Computed values

Q: What does PET-MAD-S 1.6 (machine-learned potential) give for GaCdF6 (R-3, #148)?
A: The cell volume V (hexagonal axes) is 315.1 Å³ and the number of atoms in the cell is 24.